Simulation summary

compound, symmetry, case, theory, remark, result
CdZn3S4, R3m, -, DFT-PBEsol, without LO-TO splitting, top zone-centre optical mode 341 cm-1
MgNiGaO₄, Imma, -0.5% biaxial strain parallel to (100), MACE-MPA-0 (machine-learned potential), -, E(ε) − E(0) 0.483 meV/atom; ⟨σ∥⟩ (tension positive) -1.507 GPa